With r2SCAN meta-GGA, we obtain for AlTiFe2 (Fm-3m) a magnetic moment of 1.15 μB per formula unit.
With r2SCAN meta-GGA, we obtain for TaAl2CaS6 (P63/mcm) a magnetic moment of 1.0 μB per formula unit.